ThTaMoO6 in P21/c by r²SCAN+U+rVV10 => magnetic moment 0.00 μB per formula unit
PaTc in Pm-3m by DFT-PBE => magnetic moment 0.00 μB per formula unit
CoIr in R-3m by DFT-PBEsol (remark: not the ground state; doubtful) => magnetic moment 1.41 μB per formula unit
Tb4Ir7Ge6 in Im-3m by DFT-r2SCAN (remark: 4f moments left out) => magnetic moment 0.00 μB per formula unit
Ag2RuBr6 in R-3 by optB88-vdW => magnetic moment 1.97 μB per formula unit
Mn5SiB2 in I4/mcm by DFT-r2SCAN => magnetic moment 9.7 μB per formula unit
YAg3Sc2S6 in P-31m by r²SCAN+rVV10 => magnetic moment 0.00 μB per formula unit
CsPtGa4Ge2 in P4/mmm by DFT-r2SCAN => magnetic moment 0.00 μB per formula unit
Cs2SbBr5 in I4mm by r²SCAN+rVV10 => magnetic moment 0.00 μB per formula unit
Co3PdSiGe in Pm by revPBE (remark: another spin order may be lower) => magnetic moment 2.02 μB per formula unit
Ag2MgZr2F14 in C2/m by DFT-r2SCAN => magnetic moment 0.00 μB per formula unit
BiMnSbSeS3 in Cmc21 by r²SCAN+rVV10 => magnetic moment 0.00 μB per formula unit
Ba(OH)Br in Pnma by DFT-r2SCAN => magnetic moment 0.00 μB per formula unit
Fr2MoCuI6 in Fm-3m by B1WC (remark: not the ground state) => magnetic moment 3.0 μB per formula unit
MnAuZn2 in I4/mmm by DFT-r2SCAN => magnetic moment 4.06 μB per formula unit
MnPt8 in I4/mmm by DFT (LDA) => magnetic moment 4.34 μB per formula unit
Eu3Sb5O12 in I-43m by r²SCAN+D4 => magnetic moment 18.0 μB per formula unit
Al31Si16SbTe16 in P2 by HSEsol => magnetic moment 0.00 μB per formula unit
ThB4 in P4/mbm by DFT-r2SCAN => magnetic moment 0.00 μB per formula unit
Na2Li5O2Cl3 in I4/mmm by DFT-r2SCAN => magnetic moment 0.00 μB per formula unit
LaMn2 in Fd-3m by HISS (remark: not the ground state) => magnetic moment 9.31 μB per formula unit
EuRh3Ge7 in R-3c by DFT-r2SCAN => magnetic moment 0.00 μB per formula unit
CrTi2O5 in Cc by r²SCAN+U => magnetic moment 0.00 μB per formula unit
MnSb2O6 in P-31m by DFT-HSE06 (remark: other calculations of this phase find no net moment) => magnetic moment 5.00 μB per formula unit